Calculated properties

## SrFeF5 (No. 15)
r2SCAN+U results
E_hull: 32 meV per atom
density: 3.52 g/cm3

## BiZnO2F (No. 99), n-type carriers
r2SCAN + SOC results
(S²σ/τ)_max at T = 300 K: 2.7 ×10¹⁰ W/(m K² s)
(S²σ/τ)_max at T = 600 K: 7.4 ×10¹⁰ W/(m K² s)
(S²σ/τ)_max at T = 900 K: 13 ×10¹⁰ W/(m K² s)

## LiCa3RuO6 (No. 167)
HSE06 results
computed smallest valence-to-conduction band separation at the same k-point: 2.85 eV

## Lu2S3 (No. 167)
r2SCAN results
me*: 0.99 mₑ

## Rb3UNp3S8 (R-3m)
r2SCAN+rVV10 shifted to the HSE06 gap results
zero-frequency electronic refractive index: 2.41
electronic dielectric constant: 5.80
index of refraction at 589 nm: 2.41
long-wavelength Δn: 0.506
birefringence value (Δn) at λ = 589 nm: 0.423
direct optical absorption onset E_onset at 1 μm⁻¹: 1.35 eV

## CuMgZnF6 (P42nm)
HSE06 results
computed smallest valence-to-conduction band separation at the same k-point: 4.48 eV

## YMgRh2Ge2 (P-3m1)
r2SCAN results
C11: 229 GPa
C12: 94.4 GPa
C13: 62.8 GPa
C33: 168 GPa
C44: 57.2 GPa
C14: 28.1 GPa

## MgB2GeO6 (No. 148), at 2 GPa
HSE06 results
strong-absorption onset (α = 10 μm⁻¹): 8.043 eV
reflectance (589 nm): 6.717 %
index of refraction at 589 nm: 1.700
extinction coefficient at 589 nm: 0.000
index of refraction at 193 nm: 1.882
extinction coefficient at 193 nm: 0.000

## Hf2CoIn (No. 12)
r2SCAN results
L* value: 76
a* coordinate in CIELAB color space: 2
b* coordinate in CIELAB colour space: 3
CIELAB chroma C*: 3

## WMn (No. 221), j: 1.0, double counting: fixed, bands: r2scan, kelvin: 600
r2SCAN+DMFT at 600 K with J = 1 eV and a fixed double counting results
smaller of the magnetic-ion shares of the valence and conduction band edge states in DMFT, taken as 0 when no gap exists or a wide band sets it: 0.00 %

## Np3AmO8 (No. 166)
r2SCAN results
nearest-neighbour Np–O distance: 2.24 angstrom
nearest-neighbour Am–O distance: 2.37 angstrom

## Cu2P7 (No. 12)
r2SCAN + SOC results
remark: The undoped crystal's own electrons and holes change the coefficient by 10 μV/K or more up to 10¹⁸ per cm³ at 900 K, and the second set's often at heavier doping and lower temperature too. Those values hang on the gap, and on giving electrons and holes the same relaxation time. r2SCAN usually makes a gap too narrow
ratio of electrical conductivity to relaxation time along the highest-conductivity axis at 600 K without doping: 0.0024 ×10¹⁸ per Ω m s
ratio of electrical conductivity to relaxation time along the highest-conductivity axis at 900 K without doping: 0.061 ×10¹⁸ per Ω m s
electrical conductivity divided by relaxation time (undoped, second-best conducting axis, 600 K): 0.0022 ×10¹⁸ per Ω m s
electrical conductivity divided by relaxation time (undoped, second-best conducting axis, 900 K): 0.052 ×10¹⁸ per Ω m s
σ3/τ (undoped, 600 K): 0.0012 ×10¹⁸ per Ω m s
σ3/τ (undoped, 900 K): 0.030 ×10¹⁸ per Ω m s

## double perovskite LiLa2MoO6
r2SCAN+U results
valence-band effective DOS at 300 K: 4.6e+20 per cm³
valence-band separation Ev1 − Ev2 within the VBM spin channel: 0.00 eV
absolute energy difference between the majority- and minority-spin VBMs: 1.76 eV

## CaZnAl3 (No. 119)
r2SCAN results
electric field gradient Vzz at Ca: 1.03 ×10²¹ V/m²
ηQ(Ca): 0.00
Ca NQCC (absolute value): 1.02 MHz
highest zero-field quadrupole resonance frequency of the Ca nuclei: 0.218 MHz
electric field gradient Vzz at Zn: -2.67 ×10²¹ V/m²
ηQ(Zn): 0.00

## PdCu3 (110) (Pm-3m) grown on In2O3 (110) (Ia-3)
r2SCAN+rVV10 results
remark: this method failed a lab check: work of separation
work of separation: 2.01 J/m2

## Mg6Zn3HgS2Te8 (No. 8), +2% biaxial strain in the (100) plane
GLLB-SC results
computed energy band gap: 1.8 eV

## alpha-Ti
LDA results
ρλ figure of merit for basal-plane transport: 11.97 10⁻¹⁶ Ω m²
product of resistivity and electron mean free path along the c direction: 9.305 10⁻¹⁶ Ω m²

## LiRhCuSb (No. 129), (112) facet
PBEsol results
surface energy σ: 0.9 J/m2

## RbMgBO3 (No. 198)
r2SCAN results
highest polar longitudinal optical phonon frequency: 1391 cm-1

## BN (0001) (P63/mmc) grown on Sb2S3 (100) (Pnma)
r2SCAN+rVV10 results
work of separation: 0.247 J/m2
shortest interatomic distance across the interface: 3.15 angstrom
interface dipole barrier: -0.105 eV

## Ta (110) (Im-3m) grown on Se (10-10) (P3121)
r2SCAN+rVV10 results
remark: this method failed a lab check: work of separation
work of separation: 4.50 J/m2

## RaHg4F12 (No. 229)
r2SCAN results
average volume per atom: 20 Å^3/atom

## SrCu4Al (No. 65), (100) facet
r2SCAN results
surface energy σ: 1.1 J/m2

## Hf2Cu3Ga (No. 69)
r2SCAN+SOC results
DOS within ~0.4 eV of EF: 0.644 states/eV per atom

## ZnSe2 (100) (Pa-3) on top of BN (0001) (P63/mmc)
r2SCAN+rVV10 with HSE06 band edges results
valence band offset (ZnSe2 relative to BN): 1.48 eV
conduction band offset (ZnSe2 relative to BN): -2.38 eV

## amorphous Hf37.8O35.5N26.7
r2SCAN+rVV10 results
remark: a learned potential made the glass
density: 10.0 g/cm3

## NiPd2Zn3 (No. 164)
r2SCAN results
unscreened Drude plasma frequency ħω_p: 6.37 eV
lowest bulk plasmon energy: 13.08 eV
localized surface plasmon resonance quality factor −ε1/ε2 at 633 nm: 0.35
percentage of solar radiation absorbed by an opaque slab: 33 %
visible transmittance T_vis at a film thickness of 10 nm: 31 %
width of the photon-energy range with hyperbolic dispersion: 0.00 eV

## YIrGe (No. 62)
r2SCAN results
total magnetic moment per atom: 0.0 μ_B/atom

## Mg2Pt6B (No. 123)
r2SCAN results
unscreened Drude plasma frequency ħω_p: 3.72 eV
lowest bare plasma energy over all polarisations: 3.49 eV
localized surface plasmon resonance quality factor −ε1/ε2 at 633 nm: 0.44
percentage of solar radiation absorbed by an opaque slab: 36 %
visible transmittance T_vis at a film thickness of 10 nm: 16 %
average interband contribution to Im(ε) in the 800–2500 nm range: 34

## Ca2IrAl3 (No. 194)
r2SCAN results
superconducting gap parameter Δ: 0.072 meV
superconducting London penetration depth: 70 nm
ξ: 850 nm
electronic specific heat coefficient γ including electron-phonon enhancement: 9.6 mJ/(K² mol of formula units)
total DOS at the Fermi level (both spins): 0.48 per eV per atom
plasma frequency ωp: 3.3 eV

## Ba2GaAsO (No. 11), at 300 K
r2SCAN+rVV10 results
grain-interior phonon thermal conductivity parallel to a at 100 nm grain size: 1.1 W m⁻¹ K⁻¹
intragrain lattice thermal conductivity along b for a grain size of 100 nm: 1.6 W m⁻¹ K⁻¹
c-axis κph within one 100 nm crystallite: 1.0 W m⁻¹ K⁻¹

## SbBO3 (No. 14)
HSE06 results
computed smallest valence-to-conduction band separation at the same k-point: 4.36 eV
computed band gap in the presence of spin-orbit coupling: 4.34 eV
computed minimum direct band gap with spin-orbit coupling: 4.34 eV